First-principles data

LiAlSi$_2$O$_6$ (space group C2/c) was studied in HSE06, where its formation energy equals -2.90 eV/atom. In experiments on it, the formation enthalpy is -729.4 kcal/mol, or -3.163 eV/atom (α-spodumene).

LaMgRh$_2$Ga$_2$ (space group P-3m1) was studied in r2SCAN, where its interband ε2 (0.5 eV) equals 46, its interband ε2 (0.75 eV) equals 38, its interband ε2 (1 eV) equals 34, its interband ε2 (1.25 eV) equals 25, its interband ε2 (1.5 eV) equals 18 and its interband ε2 (2 eV) equals 15.

Within r2SCAN, Ca$_2$Au$_2$Ga (space group Immm) is found to have a states at the Fermi level of 0.46 per eV per atom.

AlB2-type ScB$_2$ was studied in r2SCAN, where its density equals 3.67 g/cm³, its energy above competing phases equals -463 meV/atom, its cohesive energy equals 6.37 eV/atom and its states at Fermi level equals 0.283 per eV per atom. In experiments on it, the density is 3.65 g/cm³.

Ba$_2$ThBe$_2$As$_4$ (space group C2/m) was studied in r2SCAN+rVV10, where its nearest neighbours (Be–As) equals 2.33 Å, its nearest neighbours (Th–As) equals 2.92 Å and its nearest neighbours (Ba–As) equals 3.28 Å.

Within r2SCAN, RbY(SO$_4$)$_2$ (space group P-3) is found to have an electrons per atom (filled shells, Rb 4p) of 6.0, a band centre from the valence band top (filled shells, Rb 4p) of -7.88 eV, an electrons per atom (filled shells, Y 4d) of 1.1, a band centre from the valence band top (filled shells, Y 4d) of -4.03 eV, an electrons per atom (filled shells, S 3p) of 1.2 and a band centre from the valence band top (filled shells, S 3p) of -5.87 eV.

TiGe$_2$O$_6$ (space group P-31m) (lattice parameters set to ZrGe$_2$O$_6$ values) was studied in r2SCAN, where its mean distance to the nearest neighbour equals 1.943 Å and its mean distance from the Ti site to its 6 nearest neighbours equals 2.064 Å.

Within r2SCAN, Sc$_2$Pd$_2$Ag (space group P4/mbm) is found to have a formation energy of -0.70 eV/atom.

LaMg$_4$Pt (space group Pmma) was studied in r2SCAN, where its plasma frequency equals 3.34 eV, its rms Fermi velocity equals 3.74 ×10⁵ m/s, its resistivity times mean free path equals 18.1 ×10⁻¹⁶ Ω m², its lowest plasma frequency equals 2.79 eV, its highest plasma frequency equals 4.05 eV and its resistivity times mean free path along best axis equals 13.2 ×10⁻¹⁶ Ω m².

Ti7Cr (space group Cmmm) was studied in PBEsol, where its density of states within about 0.2 eV of the Fermi level equals 1.423 states/eV per atom, its shear modulus (Hill average) equals 40.27 GPa, its Young's modulus (Hill average) equals 108.8 GPa, its Poisson's ratio (Hill average) equals 0.351, its longitudinal speed of sound in a polycrystal equals 5.889 km/s and its transverse speed of sound in a polycrystal equals 2.821 km/s.

LiCu$_5$Br$_6$ (space group P3m1) was studied in r2SCAN+rVV10, where its electron density of states mass equals 0.32 m_e, its effective density of conduction states at 300 K equals 4.5e+18 per cm³, its distance to the next conduction band equals 0.56 eV, its hole mass equals 2.0 m_e, its hole density of states mass equals 3.1 m_e and its effective density of valence states at 300 K equals 1.4e+20 per cm³.

Within r2SCAN+rVV10 with HSE06 band edges, P-3m1 MgBe$_2$N$_2$ (0001)/C2/m MnPS$_3$ (001) is found to have a valence offset (film less substrate) of 1.27 eV and a conduction offset (film less substrate) of 3.71 eV.